Ag3Te2 (space group P-421m) by r2SCAN+rVV10 => elastic constant (C11) 58.5 GPa, elastic constant (C12) 37.8 GPa, elastic constant (C13) 55.9 GPa, elastic constant (C33) 80.7 GPa, elastic constant (C44) 11.2 GPa, elastic constant (C66) 13.3 GPa
Li<sub>3</sub>ReH<sub>8</sub> (space group No. 8) by r2SCAN shifted to the HSE06 gap => onset of direct absorption at 1 per μm 4.31 eV, theoretical onset above band gap 0.90 eV, onset of direct absorption at 10 per μm 5.45 eV, direct absorption at 589 nm 0.00 per μm, efficiency of an ideal solar cell 0.5 μm thick by direct absorption 0.2 %
Ni3C (space group R-3c), +2% uniaxial strain along [11-20] by r2SCAN meta-GGA => lowest optical phonon at the zone centre (negative if imaginary) 128.4 cm⁻¹
MgZn<sub>10</sub>In (space group No. 47) by r2SCAN meta-GGA => absorption of a small sphere in water (400 to 700 nm) 6.0 μm²/μm³, absorption of a small sphere in water (700 to 1350 nm) 1.7 μm²/μm³